Simulation summary

Within hybrid DFT (HSE06), Rb2K2AuBr2Cl [P2/m, No. 10] (biaxially strained by +3.6% in the (001) plane) is found to have a longest center-to-vertex distance in the K coordination polyhedron of 3.491 Å and a lattice strain perpendicular to the (001) planes of -3.752 %.